Mn3F8 (space group #2) by r2SCAN+U → unit cell volume 138.3 Å³, number of formula units Z 1
(NO2)2Zr4(NO3)(PO4)2(OH)F10 (space group #1) by r²SCAN → volume of the unit cell (36 atoms) 622.8 Å³, volume per atom 17.30 Å³
Hg3Se2Br2 (space group #12) by RPBE (remark: it relaxed far from the starting structure) → conventional cell volume (56 atoms) 2224 Å³, volume per atom 39.71 Å³
Ce2S3 (space group Pnma) by GGA-PBEsol → volume of the conventional unit cell (Z = 4) 441.0 Å³
rock salt ZrC (space group #225) by r²SCAN → volume of the unit cell (8 atoms) 104.3 Å³
CsBi2VO6 (space group #11) by r2SCAN+rVV10 → unit cell volume (Z = 2) 362.8 Å³
PdCo2Sn4 (space group #2) by MACE-MPA-0 (machine-learned potential) → unit cell volume (7 atoms) 132.2 Å³
Mg2Pd3Au (space group #11) by r2SCAN+rVV10 → conventional cell volume (12 atoms) 186.4 Å³